DFT results

## Na6Ag7 intermetallic [R-3m], compare: mixture
RPBE against the same mixture relaxed again results
energy above the competing-phase mixture (RPBE): 7 meV per atom

## zirconium molybdenum nitride ZrMoN2 [P4/mmm]
MGGAC results
calculated energy band gap: 0.00 eV

## Li2P2S6 [C2/m]
r²SCAN results
m_e*: 1.60 m0

## Zr3RuZn2 intermetallic [P4/mmm]
r²SCAN results
modulus of rigidity: 58.0 GPa
Young modulus: 152 GPa
Poisson's ratio σ: 0.31
D_calc: 7.78 g cm⁻³
bulk modulus −V(∂P/∂V): 134 GPa
universal anisotropy index A^U: 0.33

## iron rhodium fluoride FeRhF6 [R-3]
r2SCAN-L results
net magnetization: 0.62 μB/atom

## TlCrO4Cl [P4/n]
r2SCAN+U results
bulk modulus K: 35 GPa

## copper zinc indium sulfide Cu2ZnIn2S5 [Cm], holes
r2SCAN with spin–orbit coupling results
remark: The undoped crystal's own electrons and holes change the coefficient by 10 μV/K or more up to 10¹⁹ per cm³ at 600 K and up to 10²⁰ at 900 K, and the second set's often at heavier doping and lower temperature too. Those values, of which some even have their sign reversed, hang on the gap, and on giving electrons and holes the same relaxation time. r2SCAN usually makes a gap too narrow. HSE06 gives these bands a gap of 1.17 eV
maximum PF/τ at room temperature: 7.0 ×10¹⁰ W/(m K² s)
maximum PF/τ at 600 K: 12 ×10¹⁰ W/(m K² s)
maximum PF/τ at 900 K: 19 ×10¹⁰ W/(m K² s)

## La2ZnZrO6 [R-3]
r²SCAN results
energy above hull (E_hull): 57 meV per atom
E_coh: 6.49 eV atom⁻¹
D_calc: 6.62 g cm⁻³

## CaNiRuP2 [I-4m2]
r²SCAN results
C11: 242 GPa
C12: 79.0 GPa
C13: 64.6 GPa
C33: 138 GPa
C44: 84.0 GPa
C66: 75.5 GPa

## zirconium tantalum carbide ZrTa3C4 [C2/m], uniaxial strain ε = -0.8% along [100]
vdW-DF-cx results
D(E) averaged from about 0.2 eV below to about 0.2 eV above E_F: 0.299 states/eV per atom

## lanthanum cobalt iron oxide La4Co3FeO12 [P-1]
r2SCAN+U results
cell volume per atom: 11.5 Å³/atom

## Im-3m Mo(111) on P-3m1 CaCd2As2(0001)
r2SCAN+rVV10 results
remark: this method failed a lab check: work of separation
separation work: 2.90 J/m^2